crystal & space group & system & theory & volume per atom [Å³/atom] \\
\hline
NaHg$_3$ & P6/mmm & treated as non-magnetic & r2SCAN & 24.8 \\
MgHfAsP & P2/m & - & r2SCAN & 19.6 \\
YbSe$_2$ & P4/nmm & - & r2SCAN & 22.7 \\
Sc$_3$Ni$_8$Ir & R3m & - & r2SCAN & 13.0 \\